At the LDA level, a neutral Cl-on-Br antisite in ordered LiCl0.75Br0.25 (space group #221) (32-atom supercell, referenced to the pure elements) shows a defect formation energy of -0.5 eV.

According to r2SCAN+SOC, a neutral La vacancy (next to 4 La and 12 Rh) in SrLa3Rh8 (space group #160) (36-atom supercell, referenced to the pure elements) (remark: doubtful: it includes the strain energy of another functional's geometry) has a defect formation energy of 2.8 eV.